{"compound": "Cd4SnS3Te2", "space_group": "I4mm", "method": "PET-OMat-S (machine-learned potential)", "cell volume (20 atoms) [Å³]": 506.3}
{"compound": "La4PNTe2", "space_group": "P2/m", "method": "r2SCAN+rVV10", "unit-cell volume [Å³]": 222.9, "number of formula units Z": 1, "volume per atom [Å³]": 27.86}
{"compound": "RbMgNbO4", "space_group": "P21/m", "method": "r2SCAN+rVV10", "cell volume V [Å³]": 214.2, "number of formula units Z": 2}
{"compound": "Rb2LiPaTe4", "space_group": "P2/m", "method": "r2SCAN+rVV10", "unit cell volume [Å³]": 289.4, "number of formula units Z": 1}